{"formula": "rhombohedral KIO3", "xc": "revPBE+D3", "unit cell volume (hexagonal axes) [Å³]": 271.9, "number of formula units Z": 3, "volume per atom [Å³]": 18.13}
{"formula": "WMoS4", "sg": "P-6m2", "xc": "r2SCAN+D3(BJ)", "cell volume V [Å³]": 107.6, "number of formula units Z": 1}
{"formula": "MoReTe4", "sg": "P-6m2", "xc": "rVV10", "cell volume [Å³]": 162.1, "number of atoms in the cell": 6}
{"formula": "4H-SiC", "xc": "PET-MAD-S 1.6 (machine-learned potential)", "volume of the conventional unit cell (Z = 4) [Å³]": 82.86}
{"formula": "Mg2HgPAs", "sg": "P3m1", "xc": "DFT-LDA", "unit cell volume [Å³]": 100.8, "number of atoms in the cell": 5}
{"formula": "WTeS", "sg": "P-3m1", "xc": "r2SCAN+rVV10", "unit cell volume [Å³]": 132.2, "number of formula units Z": 2, "volume per atom [Å³]": 22.03}
{"formula": "CsRbSnI6", "sg": "P4_2/mmc", "xc": "GGA-PBEsol", "volume of the conventional unit cell (18 atoms) [Å³]": 760.6}
{"formula": "MgZn3Se4", "sg": "I-42m", "xc": "r2SCAN+rVV10", "unit cell volume [Å³]": 373.0, "number of formula units Z": 2}
{"formula": "MgHfAuZn", "sg": "F-43m", "xc": "r²SCAN", "volume of the unit cell [Å³]": 284.0, "number of formula units Z": 4}
{"formula": "WPtRh", "sg": "P4/nmm", "xc": "PET-OMat-S (machine-learned potential)", "cell volume V [Å³]": 91.65, "number of formula units Z": 2}
{"formula": "PbMgSnSe3", "sg": "Imm2", "xc": "mBEEF", "unit cell volume (12 atoms) [Å³]": 311.7}
{"formula": "Cd2Sn2As3P", "sg": "C2", "xc": "r2SCAN+rVV10", "cell volume (16 atoms) [Å³]": 435.7}
{"formula": "Mg2Ge2PSb3", "sg": "C2", "xc": "PBEsol+D3(BJ)", "unit cell volume [Å³]": 449.9, "number of formula units Z": 2}
{"formula": "Zr4PdAu", "sg": "P4/mmm", "xc": "BEEF-vdW", "unit cell volume (6 atoms) [Å³]": 125.9}
{"formula": "Eu2W3O12", "sg": "C2/c", "xc": "r2SCAN+rVV10", "volume of the unit cell [Å³]": 930.9, "number of formula units Z": 4}
{"formula": "Ti3Al5", "sg": "P4/mmm", "xc": "GGA-PBE", "volume of the conventional unit cell [Å³]": 128.2, "number of atoms in the cell": 8}